monoclinic hafnium oxide, interstitial O neighboring Ti replacing Hf
functional: HSE
(2-/3-) charge transition level above the VBM: 4.08 eV
(2-/3-) charge transition level below the CBM: 1.60 eV
(3-/4-) charge transition level above the VBM: 5.55 eV
(3-/4-) charge transition level below the CBM: 0.14 eV

chalcopyrite In0.5Al0.5As, interstitial As
functional: r²SCAN+rVV10 with HSE06 band edges
remark: further charges may be stable
(3+/+) charge transition level above the VBM: 0.05 eV
(3+/+) charge transition level below the CBM: 1.59 eV
(0/-) charge transition level above the VBM: 1.06 eV
(0/-) charge transition level below the CBM: 0.58 eV

IrSb2 in P21/c, N on Sb's site, site 4e at 0.16 0.64 0.32
functional: r²SCAN with HSE06 band edges
remark: further charges may be stable
(2+/+) charge transition level above the VBM: 0.15 eV
(2+/+) charge transition level below the CBM: 0.61 eV
(+/0) charge transition level above the VBM: 0.21 eV
(+/0) charge transition level below the CBM: 0.55 eV
(0/2-) charge transition level above the VBM: 0.65 eV
(0/2-) charge transition level below the CBM: 0.11 eV

hafnium pyrovanadate (HfV2O7) in No. 205, Si replacing vanadium
functional: r²SCAN with HSE06 band edges
remark: further charges may be stable
(0/-) charge transition level above the VBM: 1.39 eV
(0/-) charge transition level below the CBM: 2.75 eV